Calculated properties

Task: estimate the HSE result for double perovskite YNaCs2I6.
Answer: unit cell volume (40 atoms) 1871 Å³ and volume per atom 46.76 Å³

Q: What does PET-OMat-S (machine-learned potential) give for Sn2SiGeTe8 (Pmmm, #47)?
A: The unit cell volume is 403.5 Å³ and the number of formula units Z is 1.

Q: What does HSE give for LiAlS2 (I-42d)?
A: The unit cell volume (16 atoms) is 317.1 Å³ and the volume per atom is 19.82 Å³.

Task: estimate the LDA result for ReWS4 (P21/m, #11).
Answer: unit cell volume (Z = 2) 204.1 Å³

Task: estimate the r²SCAN result for TiMnNaF6 (P-31c, #163).
Answer: volume of the conventional unit cell 241.2 Å³ and number of formula units Z 2

Task: estimate the r2SCAN+rVV10 result for In5Pd3Cs3 (P-6m2, #187).
Answer: conventional cell volume 461.6 Å³ and number of atoms in the cell 11

Q: What does SevenNet-l3i5 (machine-learned potential) give for Co6FeCrSi8 (R3, #146)?
A: The cell volume (hexagonal axes, 48 atoms) is 531.3 Å³.

Q: What does GFN1-xTB (tight binding) give for GeC (germanium carbide) (P42/mnm, #136)?
A: The unit-cell volume (8 atoms) is 104.9 Å³.